Computed values

With GGA-PBEsol, we obtain for rhombohedral BiZnAsO [R-3m, No. 166] a volume of the unit cell (hexagonal axes, 24 atoms) of 440.8 Å³. Calculations on NaCaVO4 [Cmcm] with PBE+U yield a volume of the unit cell (Z = 4) of 404.6 Å³. With GGA-PBEsol, we obtain for orthorhombic Ta2WAl9 [Fmmm, No. 69] a volume of the unit cell of 735.8 Å³ and a number of formula units Z of 4. With r2SCAN meta-GGA, we obtain for rhombohedral barium carbonate [R3m, No. 160] a volume of the unit cell (hexagonal axes) of 227.6 Å³ and a number of atoms in the cell of 15. With HSE06 hybrid DFT, we obtain for tetragonal Mg2Cu2BiSb [P-4m2, No. 115] a volume of the unit cell of 249.4 Å³ and a number of formula units Z of 2. Calculations on tetragonal Sc2WO6 [P4_2/mnm, No. 136] with r2SCAN meta-GGA yield a volume of the unit cell of 211.0 Å³ and a number of formula units Z of 2. Calculations on orthorhombic In4GaP4Sb [Imm2, No. 44] with WC yield a volume of the unit cell of 529.0 Å³, a number of formula units Z of 2 and a volume per atom of 26.45 Å³. With r²SCAN+rVV10, we obtain for monoclinic Ta3Al3Bi4 [C2/m, No. 12] a volume of the unit cell (Z = 16) of 3845 Å³. With r²SCAN+rVV10, we obtain for triclinic C10H10CrO5S [P-1, No. 2] a volume of the unit cell (Z = 2) of 602.6 Å³. With HSE06 hybrid DFT, we obtain for orthorhombic CsKPdSe2 [Imm2, No. 44] a volume of the unit cell (Z = 2) of 305.1 Å³. With SG4, we obtain for rhombohedral Ba2BN2Cl [R-3m, No. 166] a volume of the unit cell (hexagonal axes, 18 atoms) of 425.5 Å³. With r2SCAN meta-GGA, we obtain for monoclinic Mg2CdZn2S5 [P2_1, No. 4] a volume of the unit cell of 437.8 Å³ and a number of atoms in the cell of 20.